DFT results

Within r²SCAN, tetragonal La4Ni2Ru (I-42d, no. 122) is found to have a volume-normalised absorption cross-section of a small spherical particle in water over 400–700 nm of 13 μm²/μm³ and a volume-normalised absorption cross-section of a small spherical particle in water over 700–1350 nm of 3.9 μm²/μm³.
Within r²SCAN, tetragonal Ti2WNi (P4/mmm, no. 123) is found to have a lowest zone-center optical phonon frequency (negative if imaginary) of 149.2 cm^-1.
monoclinic Au8In3 (C2/m, no. 12) was studied in r²SCAN, where its elastic stiffness constant C44 equals 23.8 GPa, its elastic stiffness constant C55 equals 12.2 GPa, its elastic stiffness constant C66 equals 23.6 GPa, its elastic stiffness constant C15 equals -5.6 GPa, its elastic stiffness constant C25 equals -0.5 GPa and its elastic stiffness constant C35 equals -10.9 GPa.
orthorhombic MoGe (Cmcm, no. 63) (at the lattice parameters of MoSi) was studied in AM05, where its density of states within about 0.2 eV of the Fermi energy equals 0.576 states/eV per atom and its mean carrier speed at the Fermi energy equals 3.563 10⁵ m/s.
Within HSE06+SOC, CdS/In0.4375Al0.375Ga0.1875As on MgS0.5Se0.5(110) is found to have a valence band offset of CdS with respect to In0.4375Al0.375Ga0.1875As of -1.271 eV, a theoretical bandgap of CdS of 2.096 eV and a theoretical bandgap of In0.4375Al0.375Ga0.1875As of 1.310 eV.
Within r²SCAN, hexagonal La10Si8N3 (P-62m, no. 189) is found to have a bulk modulus B0 of 70 GPa.
tetragonal HfIr2Ga (I4/mmm, no. 139) was studied in LAK (remark: doubtful: it includes the strain energy of another functional's geometry), where its formation enthalpy equals -0.94 eV/atom.
Within r²SCAN, monoclinic K2AuCuS2 (C2/m, no. 12) (at the lattice parameters of K2AuCuSe2) (remark: without LO-TO splitting) is found to have a highest phonon wavenumber at q = 0 (without LO–TO splitting) of 382 cm^-1.
Within r²SCAN, HfTiMoAl (F-43m) is found to have a volume of 17.2 Å³/atom.
Within r²SCAN, orthorhombic RbBi(SCN)4 (P21212, no. 18) is found to have an elastic stiffness constant C11 of 17.7 GPa, an elastic stiffness constant C12 of 10.6 GPa, an elastic stiffness constant C13 of 5.8 GPa, an elastic stiffness constant C22 of 41.7 GPa, an elastic stiffness constant C23 of 0.4 GPa and an elastic stiffness constant C33 of 22.1 GPa.
the rhombohedral MoB2(01-12)/trigonal HfS2(0001) interface was studied in r2SCAN+rVV10, where its closest atomic contact across the interface equals 2.40 Å and its dipole-induced potential shift at the interface equals -0.920 eV.
Within r2SCAN+rVV10, a neutral Ni-on-Pd antisite (site 3 of 3) in monoclinic Pd3NiSi4 (Pm, no. 6) (32-site supercell, all Δμ = 0 relative to the elemental phases) (remark: doubtful: it includes the strain energy of another functional's geometry) is found to have a defect formation enthalpy ΔHf of 0.21 eV.